DFT results

[r2SCAN+rVV10] Cs3Pb2Br4Cl3 (Imm2): Pb–Cl nearest-neighbor distance = 2.81 angstrom, Pb–Br nearest-neighbor distance = 2.93 angstrom, Cs–Br nearest-neighbor distance = 3.53 angstrom, Cs–Cl nearest-neighbor distance = 3.76 angstrom
[DFT-r2SCAN] Mg5Rh2Au (Pbam): Mg–Au nearest-neighbor distance = 2.67 angstrom, Mg–Rh nearest-neighbor distance = 2.74 angstrom
[DFT-r2SCAN] Y8CSe3S3 (R-3m): Y–C nearest-neighbor distance = 2.52 angstrom, Y–S nearest-neighbor distance = 2.71 angstrom, Y–Se nearest-neighbor distance = 2.87 angstrom
[r2SCAN+U] CuMn2V3(PO4)6 (P1): P–O nearest-neighbor distance = 1.48 angstrom, V–O nearest-neighbor distance = 1.81 angstrom, Cu–O nearest-neighbor distance = 1.89 angstrom, Mn–O nearest-neighbor distance = 2.10 angstrom
[DFT-r2SCAN] MgZrWO6 (P4_2nm): W–O nearest-neighbor distance = 1.91 angstrom, Mg–O nearest-neighbor distance = 2.08 angstrom, Zr–O nearest-neighbor distance = 2.08 angstrom
[DFT-r2SCAN] Hf2NbZn (P4/mmm): Hf–Nb nearest-neighbor distance = 2.96 angstrom, Hf–Zn nearest-neighbor distance = 2.96 angstrom
[DFT-r2SCAN] BaEr2Si3O10 (P21/m): Si–O nearest-neighbor distance = 1.60 angstrom, Er–O nearest-neighbor distance = 2.18 angstrom, Ba–O nearest-neighbor distance = 2.70 angstrom
[r2SCAN+rVV10] Li(NH3)Cl (Cmc2_1): N–H nearest-neighbor distance = 1.02 angstrom, Li–N nearest-neighbor distance = 2.02 angstrom, Li–Cl nearest-neighbor distance = 2.39 angstrom
[r2SCAN+rVV10] KInBr4 (Pnna): In–Br nearest-neighbor distance = 2.52 angstrom, K–Br nearest-neighbor distance = 3.33 angstrom
[r2SCAN+rVV10] Rb2ZrTe3 (C2/c): Zr–Te nearest-neighbor distance = 2.69 angstrom, Rb–Te nearest-neighbor distance = 3.61 angstrom
[DFT-r2SCAN] TmOsB4 (Pbam): minimum B–B interatomic distance = 1.72 angstrom, Os–B nearest-neighbor distance = 2.24 angstrom, Tm–B nearest-neighbor distance = 2.62 angstrom
[DFT-r2SCAN] BaCuTiSe3 (Cmcm): Cu–Se nearest-neighbor distance = 2.40 angstrom, Ti–Se nearest-neighbor distance = 2.66 angstrom, Ba–Se nearest-neighbor distance = 3.28 angstrom
[DFT-r2SCAN] LiTl3Zr2S6 (C2/m): Zr–S nearest-neighbor distance = 2.57 angstrom, Li–S nearest-neighbor distance = 2.68 angstrom, Tl–S nearest-neighbor distance = 3.12 angstrom
[r2SCAN+rVV10] B1 NdTe: Nd–Te nearest-neighbor distance = 3.16 angstrom
[DFT-r2SCAN] ordered VGa0.25Al0.75 (C2/m): V–Al nearest-neighbor distance = 2.67 angstrom, V–Ga nearest-neighbor distance = 2.67 angstrom
[r2SCAN+rVV10] Tl3TcF7 (Cm): Tc–F nearest-neighbor distance = 1.93 angstrom, Tl–F nearest-neighbor distance = 2.35 angstrom
[DFT-r2SCAN] La2Pt4Ga3Si (P-4m2): Pt–Ga nearest-neighbor distance = 2.50 angstrom, Pt–Si nearest-neighbor distance = 2.50 angstrom, La–Ga nearest-neighbor distance = 3.29 angstrom
[r2SCAN+U] FeAsO4 (P3_121): As–O nearest-neighbor distance = 1.68 angstrom, Fe–O nearest-neighbor distance = 1.87 angstrom
[DFT-r2SCAN] Y2Rh2Ga (C2/c): Rh–Ga nearest-neighbor distance = 2.53 angstrom, Y–Rh nearest-neighbor distance = 2.84 angstrom
[DFT-r2SCAN] LaRhCuGaSn (P4/nmm): Rh–Ga nearest-neighbor distance = 2.45 angstrom, Rh–Sn nearest-neighbor distance = 2.62 angstrom, Cu–Sn nearest-neighbor distance = 2.66 angstrom, La–Cu nearest-neighbor distance = 3.28 angstrom
[DFT-r2SCAN] Sr2In3 (Cmce): minimum In–In interatomic distance = 2.99 angstrom, Sr–In nearest-neighbor distance = 3.45 angstrom
[DFT-r2SCAN] W2Fe3Si (P6_3/mmc): minimum Fe–Fe interatomic distance = 2.32 angstrom, Fe–Si nearest-neighbor distance = 2.40 angstrom, W–Si nearest-neighbor distance = 2.78 angstrom
[r2SCAN+rVV10] SrAg2GeSe4 (I222): Ge–Se nearest-neighbor distance = 2.36 angstrom, Ag–Se nearest-neighbor distance = 2.59 angstrom, Sr–Se nearest-neighbor distance = 3.26 angstrom
[DFT-r2SCAN] Cu12ZnAl3 (P4/mmm): Cu–Al nearest-neighbor distance = 2.56 angstrom, minimum Cu–Cu interatomic distance = 2.56 angstrom, Cu–Zn nearest-neighbor distance = 2.56 angstrom